Computed values

At the DD-RSH-CAM level, a Ge dopant on an As site (Ge_As) in orthorhombic AsBa₂BrSe₃ (Pnma, #62) shows a donor level (+/0) above Ev of 0.59 eV, a donor level (+/0) below Ec of 2.58 eV, an acceptor level (0/-) above Ev of 1.36 eV and an acceptor level (0/-) below Ec of 1.82 eV. At the r2SCAN level, monoclinic Cd₂Na₃O₆Sb (C2/m, #12) (at T = 300 K) shows a cubic force at classical thermal amplitudes (% of harmonic) of 18, a percentage contribution of four-phonon processes to the scattering of heat-carrying phonons of 14 and a percent of lattice heat conduction due to interband phonon tunneling of 7. According to r2SCAN with HSE06 band edges, Au on Ti's site in rutile TiO2 (P42/mnm) (in the growth that favours it most) (remark: further charges may be stable) has a formation energy (charge +1, Fermi level at VBM) of 1.68 eV, a formation energy (charge 0, Fermi level at VBM) of 3.35 eV, a formation energy (charge -1, Fermi level at VBM) of 4.99 eV, a formation energy (charge -2, Fermi level at VBM) of 7.20 eV and a formation energy (charge -3, Fermi level at VBM) of 9.64 eV. At the r2SCAN with spin–orbit coupling level, cubic Cr₂GeS₄ (Fd3̄m, #227) shows a Cr orbital moment for magnetization along the a axis of -0.019 Bohr magnetons. At the r2SCAN level, rhombohedral N₈Sc₃TaZr₃ (R3̄m, #166) shows a Sc-3d N(EF) per eV per Sc atom of 0.23, a Zr-4d N(EF) per eV per Zr atom of 0.33, a Ta-5d N(EF) per eV per Ta atom of 0.12 and a N-2p N(EF) per eV per N atom of 0.057. At the PBEsol level, alpha-BiFeO₃ ((101̄0) biaxial strain, ε = -1%) shows a softest optical mode frequency at q = 0 (negative if unstable) of 90.05 cm⁻¹. At the r2SCAN level, KPt2S3 (R-3m) shows a C11 of 102 GPa, a C12 of 34.6 GPa, a C13 of 17.5 GPa, a C33 of 37.3 GPa, a C44 of 8.0 GPa and a C14 of -1.5 GPa. According to PBEsol+U, cubic HNTi (F4̄3m, #216) (remark: without LO-TO splitting) has a maximum zone-center phonon frequency (no LO-TO splitting) of 1104 cm⁻¹. According to r2SCAN with HSE06 band edges, F on S's site in chalcopyrite AgAlS2 (I-42d) has an emission FWHM at 300 K for hole capture in charge state -1 of 0.45 eV. According to r2SCAN+U and HSE06, rhombohedral FeO₂₄P₆V₃ (R3, #146) has a longitudinal piezoelectric e constant maximised over direction of 0.49 C m⁻², a maximum longitudinal piezoelectric strain coefficient of 4.2 pC/N, a max. shear d coefficient of 8.0 pC/N, a magnitude of the hydrostatic piezoelectric strain constant of 2.9 pC/N, a largest longitudinal piezoelectric voltage constant of 21.2 mV m/N and a maximum k_t² of 0.9 %. According to r2SCAN, hexagonal CdPrTl (P6₃/mmc, #194) has a percent expansion of the a axis for 1% volume expansion of 0.20 and a percentage lattice strain Δc/c at 1% volume dilatation of 0.60. According to the Boltzmann equation for a metal (on r2SCAN's electron-phonon coupling, with PBEsol's spin-orbit correction), RaTa7O9 (P4/mmm) has an electron mean free path λ at 300 K (r2SCAN, with any SOC correction) of 8.8 nm, a resistivity due to electron-phonon scattering at 300 K of 39.71 μΩ cm, an electrical resistivity of a square nanowire 8 nm wide at 300 K (r2SCAN, with any SOC correction) of 52.1 μΩ cm, a r2SCAN Drude scattering time τ of electrons at 300 K, including any SOC correction of 15.9 fs, a resistivity anisotropy ρ_max/ρ_min (r2SCAN, with any spin-orbit correction) of 11.92 and a lowest principal value of ρe-ph at 300 K from r2SCAN with any correction for spin-orbit interaction of 27.58 μΩ cm.